Calculated properties

Crystal & Symmetry & Method & Density of states at the Fermi level [per eV per atom] \\
\hline
Zn$_3$Rh$_4$Hf & P4/mmm, tetragonal & DFT-r2SCAN & 0.33 \\
ZnPdMgY & F-43m, cubic & DFT-r2SCAN & 0.56 \\
Ba2Zn4In3Ga & P-4m2 & DFT-r2SCAN & 0.41 \\
CoMn$_3$ & P-1, triclinic & DFT-r2SCAN & 0.55 \\
Ta4NbRu3 & P4/mmm & DFT-r2SCAN & 0.52 \\
Mg$_{23}$Y$_6$S & Fm-3m, cubic & DFT-r2SCAN & 0.59 \\
Al$_4$Mo$_3$Si$_2$ & C2, monoclinic & DFT-r2SCAN & 0.49 \\
La2Rh2Zn3 & C2/m & DFT-r2SCAN & 0.47 \\
SrLa2Ag3 & P4/mmm & DFT-r2SCAN & 0.79 \\
Ag$_8$OF$_6$ & R-3, rhombohedral & DFT-r2SCAN & 0.074 \\
NiYP & P-6m2, hexagonal & DFT-r2SCAN & 0.46 \\
Sn$_3$Pd$_4$Ca$_2$ & Cmce, orthorhombic & DFT-r2SCAN & 0.39 \\
Y6GeSe5 & C2/m & DFT-r2SCAN & 0.40 \\
Rh$_2$Mg$_4$GeSi & P-6m2, hexagonal & DFT-r2SCAN & 0.22 \\
Pd5Ag2Sn & I4/mmm & DFT-r2SCAN & 0.16 \\
PtY$_2$Ge$_6$ & Amm2, orthorhombic & DFT-r2SCAN & 0.23 \\
NbNiSi2 & P4/nmm & DFT-r2SCAN & 0.34 \\
CoGe2Sm2 & C2/m & DFT-r2SCAN & 0.54 \\
Sn$_4$Au$_3$ & C2/m, monoclinic & DFT-r2SCAN & 0.34 \\
WTiZr & Imma, orthorhombic & DFT-r2SCAN & 1.26 \\
Zr6Si2P & P-62m & DFT-r2SCAN & 0.26 \\
Ru$_2$Sc$_3$Li & P4/mmm, tetragonal & DFT-r2SCAN & 0.48 \\
In$_3$PtMg$_{12}$ & P4/mmm, tetragonal & DFT-r2SCAN & 0.38 \\
Al$_2$PtRu & Fm-3m, cubic & DFT-r2SCAN & 0.26 \\
SnPt$_2$SrSb & P2$_1$/m, monoclinic & DFT-r2SCAN & 0.41 \\
Y5Mn2Te2 & Cmcm & r²SCAN+rVV10 & 0.51 \\
Pt$_4$Sr$_2$LiSi$_3$ & P-4m2, tetragonal & DFT-r2SCAN & 0.50 \\
Np$_2$NiBaS$_4$ & Cmcm, orthorhombic & DFT-r2SCAN & 0.12 \\
Ba2EuUO6 & P21/c & DFT-r2SCAN & 1.07 \\
Zn$_3$Pd$_2$Ni & P4/mmm, tetragonal & DFT-r2SCAN & 0.31 \\
FrCo5Se8 & C2/m & DFT-r2SCAN & 0.083 \\
ZrScBa$_2$S$_6$ & P2$_1$/c, monoclinic & r²SCAN+rVV10 & 0.79 \\